DFT results

formula  symmetry  functional  result
NbMoRhPt intermetallic  Pmmm  r2SCAN meta-GGA  Im ε_inter at ħω = 3 eV 24; Im ε_inter at ħω = 5 eV 12
Ir2Rh2FeY2B4  Fmmm  r2SCAN meta-GGA  Im ε_inter at ħω = 0.5 eV 20; Im ε_inter at ħω = 0.75 eV 17; Im ε_inter at ħω = 1 eV 32; Im ε_inter at ħω = 1.25 eV 30; Im ε_inter at ħω = 1.5 eV 28; Im ε_inter at ħω = 2 eV 25